Computed values

SrPtIn [#62]
functional: r²SCAN
atomic volume: 24.5 Å³/atom